Crystal & Symmetry & Functional & ε1 at 633 nm & Imaginary relative permittivity (2nk) at 633 nm \\
\hline
HgSbP & P3m1 & r²SCAN+rVV10 & 7.1 & 32 \\
NiAuSe2 & R-3m & r²SCAN & 8.3 & 9.4 \\